Computed values

## AsHTh (P63/mmc)
r2SCAN results
mean atomic volume: 18.6 A^3/atom

## InLaMgSe3 (Cmcm)
r²SCAN+rVV10 shifted to the HSE06 gap results
calculated absorption edge offset above E_g: 0.42 eV
direct absorption edge (α = 10 μm⁻¹): 3.03 eV
linear absorption coefficient (direct transitions, 589 nm): 0.00 per μm
η_max of an ideal 0.5 μm thick solar cell (direct transitions only): 10.9 %